Compound, Space group, Functional, n-type N_v*K* at 600 K and a carrier density of 10²⁰ cm⁻³, Complexity factor N_v*K* at a hole doping level of 10²⁰ cm⁻³ and T = 600 K, Ratio of best-axis to polycrystalline power factor (p-type)
UOI4, #87, r2SCAN, 0.2, 0.8, 2.73